First-principles data

r2SCAN gives barium zinc phosphide (Ba3Zn2P4) [C2/m] a unit-cell volume of 466.4 Å³ and a number of formula units Z of 2.

PBEsol gives lead cadmium selenide (PbCdSe2) [Pmc2_1] a unit cell volume of 253.7 Å³, a number of atoms in the cell of 8 and a volume per atom of 31.71 Å³.

SevenNet-l3i5 (machine-learned potential) predicts that magnesium palladium gallium oxide (Mg2PdGaO6) [R3] has a cell volume V (hexagonal axes) of 316.9 Å³ and a number of formula units Z of 3.

MACE-MPA-0 (machine-learned potential) gives intermetallic Nb2Co2GaBi [I-42d] a volume of the conventional unit cell of 414.9 Å³, a number of atoms in the cell of 24 and a volume per atom of 17.29 Å³.

r2SCAN predicts that strontium ruthenium gold nitride (Sr2RuAuN) [P4/mmm] has a unit cell volume (Z = 1) of 109.9 Å³.

PBEsol predicts that lanthanum bismuth aluminum oxide (LaBiAl2O6) [R3] has a unit cell volume (hexagonal axes) of 325.4 Å³ and a number of formula units Z of 3.

optB86b-vdW predicts that orthorhombic GeSe has a unit-cell volume (8 atoms) of 186.1 Å³ and a volume per atom of 23.26 Å³.

PBE gives CuAu-ordered Ga2SbAs [P-4m2] a volume of the conventional unit cell of 108.3 Å³ and a number of atoms in the cell of 4.